Simulation summary

r2SCAN+rVV10 run on Rb2LiAlAs2 (space group Ibam) finished: unit-cell volume (Z = 4) = 631.4 Å³